Calculated properties

With r2SCAN, we obtain for monoclinic Sr<sub>3</sub>Cu<sub>2</sub>Si<sub>4</sub> (space group #12) a permittivity at 633 nm (ε1) of 3.9 and a permittivity at 633 nm (ε2) of 11.

Calculations on orthorhombic ZrPt<sub>6</sub>Zn<sub>5</sub> (space group #65) with r2SCAN yield a permittivity at 633 nm (ε1) of 1.8 and a permittivity at 633 nm (ε2) of 23.

With r2SCAN, we obtain for orthorhombic HfPd<sub>2</sub>Pt<sub>5</sub> (space group #69) a permittivity at 633 nm (ε1) of -10 and a permittivity at 633 nm (ε2) of 28.

With r2SCAN, we obtain for tetragonal Mg<sub>2</sub>Ga<sub>2</sub>Al (space group #127) a permittivity at 633 nm (ε1) of -10 and a permittivity at 633 nm (ε2) of 31.

Calculations on monoclinic Hf<sub>2</sub>NiGa<sub>3</sub> (space group #8) with r2SCAN yield a permittivity at 633 nm (ε1) of 4.7 and a permittivity at 633 nm (ε2) of 17.

With r2SCAN, we obtain for tetragonal Sr<sub>2</sub>Au<sub>4</sub>ZnAl<sub>3</sub> (space group #115) a permittivity at 633 nm (ε1) of -12 and a permittivity at 633 nm (ε2) of 15.

Calculations on monoclinic NiSc<sub>6</sub>Se<sub>5</sub> (space group #12) with r2SCAN yield a permittivity at 633 nm (ε1) of 4.1 and a permittivity at 633 nm (ε2) of 6.3.

With r2SCAN, we obtain for tetragonal V<sub>2</sub>FeB<sub>2</sub> (space group #127) a permittivity at 633 nm (ε1) of 2.3 and a permittivity at 633 nm (ε2) of 24.

With r2SCAN, we obtain for hexagonal BaAl<sub>3</sub> (space group #194) a permittivity at 633 nm (ε1) of 1.6 and a permittivity at 633 nm (ε2) of 17.

With r2SCAN, we obtain for tetragonal Zr<sub>2</sub>Pt<sub>2</sub>Bi (space group #127) a permittivity at 633 nm (ε1) of -1.4 and a permittivity at 633 nm (ε2) of 23.

With r2SCAN, we obtain for tetragonal YZn<sub>9</sub>Al<sub>2</sub> (space group #141) a permittivity at 633 nm (ε1) of -16 and a permittivity at 633 nm (ε2) of 42.

Calculations on monoclinic Sr<sub>3</sub>Pd<sub>2</sub>Sn<sub>4</sub> (space group #12) with r2SCAN yield a permittivity at 633 nm (ε1) of 1.5 and a permittivity at 633 nm (ε2) of 29.

Calculations on tetragonal LaNiCuAl<sub>2</sub> (space group #129) with r2SCAN yield a permittivity at 633 nm (ε1) of -5.6 and a permittivity at 633 nm (ε2) of 13.

With r2SCAN, we obtain for tetragonal CuAg<sub>4</sub>Zn<sub>5</sub> (space group #123) a permittivity at 633 nm (ε1) of -11 and a permittivity at 633 nm (ε2) of 5.8.

With r2SCAN+rVV10, we obtain for rhombohedral Sr<sub>3</sub>La<sub>3</sub>MgTe<sub>8</sub> (space group #166) a permittivity at 633 nm (ε1) of 6.7 and a permittivity at 633 nm (ε2) of 0.26.

Calculations on Cu2HfSn (space group P63/mmc) with r2SCAN yield a permittivity at 633 nm (ε1) of 14 and a permittivity at 633 nm (ε2) of 24.